Q: What does a search for surface states (r2SCAN) give for lead magnesium tungstate [Fm$\bar{3}$m, #225] (remark: may differ on a face or cut of like energy; the crystal distorts in a learned potential)?
A: The calculated band gap of the surface at the semilocal level is 2.81 eV.